Calculated properties

CeNiGa (space group P-62m) by r2SCAN meta-GGA -> resistivity times mean free path along worst axis 51.4 ×10⁻¹⁶ Ω m²